First-principles data

rhombohedral Sc2GeS (R-3m)
functional: r²SCAN
interband ε2 (3 eV): 9.4
interband ε2 (5 eV): 7.0

tetragonal Ca2ZnAl (P4/mmm)
functional: r²SCAN
interband ε2 (0.5 eV): 130
interband ε2 (0.75 eV): 26
interband ε2 (1 eV): 11
interband ε2 (1.25 eV): 7.1
interband ε2 (1.5 eV): 8.4
interband ε2 (2 eV): 13

La4BiSbS2 (P2/m)
functional: r2SCAN+rVV10
interband ε2 (0.5 eV): 19
interband ε2 (0.75 eV): 13
interband ε2 (1 eV): 5.7
interband ε2 (1.25 eV): 3.9
interband ε2 (1.5 eV): 5.1
interband ε2 (2 eV): 5.1

tetragonal NdNi2Ge2 (I4/mmm)
functional: r²SCAN
interband ε2 (0.5 eV): 56
interband ε2 (0.75 eV): 28
interband ε2 (1 eV): 15
interband ε2 (1.25 eV): 11
interband ε2 (1.5 eV): 11
interband ε2 (2 eV): 9.0

Pd6Al5 (Immm)
functional: r²SCAN
interband ε2 (3 eV): 6.7
interband ε2 (5 eV): 5.6

cubic CaLaIn2 (Fm-3m)
functional: r²SCAN
interband ε2 (3 eV): 5.9
interband ε2 (5 eV): 5.5

Ca2Pt3InSi4 (P-4m2)
functional: r²SCAN
interband ε2 (0.5 eV): 60
interband ε2 (0.75 eV): 34
interband ε2 (1 eV): 19
interband ε2 (1.25 eV): 16
interband ε2 (1.5 eV): 15
interband ε2 (2 eV): 11

tetragonal Ca4YAg5 (P4/mmm)
functional: r²SCAN
interband ε2 (0.5 eV): 54
interband ε2 (0.75 eV): 19
interband ε2 (1 eV): 8.7
interband ε2 (1.25 eV): 5.9
interband ε2 (1.5 eV): 5.6
interband ε2 (2 eV): 7.7

orthorhombic ScZrCu6 (Pmm2)
functional: r²SCAN
interband ε2 (0.5 eV): 88
interband ε2 (0.75 eV): 43
interband ε2 (1 eV): 28
interband ε2 (1.25 eV): 21
interband ε2 (1.5 eV): 16
interband ε2 (2 eV): 13

tetragonal MnRuAl2 (P4/mmm)
functional: r²SCAN
interband ε2 (0.5 eV): 16
interband ε2 (0.75 eV): 16
interband ε2 (1 eV): 17
interband ε2 (1.25 eV): 25
interband ε2 (1.5 eV): 29
interband ε2 (2 eV): 19

hexagonal Sr2Au3In6 (P-62m)
functional: r²SCAN
interband ε2 (0.5 eV): 63
interband ε2 (0.75 eV): 72
interband ε2 (1 eV): 51
interband ε2 (1.25 eV): 35
interband ε2 (1.5 eV): 20
interband ε2 (2 eV): 19

MgHf3N4 (Pm-3m)
functional: r²SCAN
interband ε2 (3 eV): 0.46
interband ε2 (5 eV): 5.1

TbAl2 (Fd-3m)
functional: r²SCAN
interband ε2 (0.5 eV): 50
interband ε2 (0.75 eV): 36
interband ε2 (1 eV): 31
interband ε2 (1.25 eV): 26
interband ε2 (1.5 eV): 29
interband ε2 (2 eV): 37

monoclinic YAuZn3 (P21/m)
functional: r²SCAN
interband ε2 (0.5 eV): 70
interband ε2 (0.75 eV): 61
interband ε2 (1 eV): 46
interband ε2 (1.25 eV): 38
interband ε2 (1.5 eV): 34
interband ε2 (2 eV): 21

tetragonal BaNdCo2O5 (P4/mmm)
functional: r2SCAN+U
interband ε2 (0.5 eV): 3.4
interband ε2 (0.75 eV): 2.5
interband ε2 (1 eV): 0.88
interband ε2 (1.25 eV): 0.89
interband ε2 (1.5 eV): 0.76
interband ε2 (2 eV): 0.78

AgZn4Ga (C2/c)
functional: r²SCAN
interband ε2 (0.5 eV): 121
interband ε2 (0.75 eV): 88
interband ε2 (1 eV): 60
interband ε2 (1.25 eV): 53
interband ε2 (1.5 eV): 54
interband ε2 (2 eV): 32